Computed values

1. Y3MnAl3Ge2 (yttrium manganese aluminum germanide) [P-62m, hexagonal]: LDA (remark: other calculations of this phase find no net moment) total magnetic moment per formula unit 1.43 μB
2. PbSnI3 (lead tin iodide) [P-3m1, trigonal]: r2SCAN+rVV10 total magnetic moment per formula unit 0.00 μB
3. Cd2CuC10N4O8H14Cl4 [P-1, triclinic]: BEEF-vdW total magnetic moment per formula unit 1.00 μB
4. Zr2VRu3Si3 [Amm2]: optB88-vdW (remark: another spin order may be lower) total magnetic moment per formula unit 0.87 μB
5. intermetallic Ti2VW [Fm-3m, cubic]: HSE06 total magnetic moment per formula unit 3.45 μB
6. intermetallic ScIr6Ga [Fm-3m, cubic]: PBE total magnetic moment per formula unit 0.00 μB
7. FePt (iron platinum) [R-3m, rhombohedral]: PW91 total magnetic moment per formula unit 3.12 μB
8. Hf15OsGe16 (hafnium osmium germanide) [Cm, monoclinic]: r2SCAN total magnetic moment per formula unit 0.00 μB
9. intermetallic NiAuZn [P4mm, tetragonal]: r2SCAN total magnetic moment per formula unit 0.00 μB
10. MgGa2Te2S2 [R-3m, rhombohedral]: r2SCAN+rVV10 total magnetic moment per formula unit 0.00 μB
11. FeCoGe4 [Cmmm]: r2SCAN total magnetic moment per formula unit 1.00 μB
12. MnFeAl2 [I-4m2]: TASK total magnetic moment per formula unit 5.46 μB
13. Rh2TaSbO8 [Cmm2]: r2SCAN total magnetic moment per formula unit 0.00 μB
14. Ga4Al5Sb9 (gallium aluminum antimonide) [P3m1, trigonal]: r2SCAN+rVV10 total magnetic moment per formula unit 0.00 μB
15. Sr2OsGaO6 (strontium osmium gallium oxide) [Fm-3m, cubic]: r2SCAN+D3(BJ) (remark: not the ground state) total magnetic moment per formula unit 3.0 μB
16. AgCrTe2 (silver chromium telluride) [R3m, rhombohedral]: PBE (remark: other calculations of this phase find no net moment) total magnetic moment per formula unit 3.01 μB
17. intermetallic Ba2Y2Ni4Ir3 [C2/m, monoclinic]: r2SCAN total magnetic moment per formula unit 0.00 μB
18. Ga3AlSe4 (gallium aluminum selenide) [P3m1, trigonal]: r2SCAN total magnetic moment per formula unit 0.00 μB
19. KZnVF7 (potassium zinc vanadium fluoride) [Cmcm, orthorhombic]: PBE+U (remark: another spin order may be lower) total magnetic moment per formula unit 1.0 μB
20. spinel nickel germanate: HSE06 (remark: doubtful; other calculations of this phase find no net moment) total magnetic moment per formula unit 4.00 μB
21. SrMnO2 (strontium manganese oxide) [R-3m, rhombohedral]: r2SCAN+U total magnetic moment per formula unit 0.00 μB
22. Mg2Sn2AsP3 [C2, monoclinic]: r2SCAN+rVV10 total magnetic moment per formula unit 0.00 μB
23. HfTi2N4 (hafnium titanium nitride) [Cmcm, orthorhombic]: r2SCAN+rVV10 total magnetic moment per formula unit 0.00 μB
24. BiFeO4 [Pnc2]: r2SCAN+U total magnetic moment per formula unit 0.00 μB